Calculated properties

strontium thioaluminate (space group Cccm) by r2SCAN+rVV10 → r2SCAN+rVV10 work of adhesion W$_{ad}$ with Ag(001) 0.47 J/m2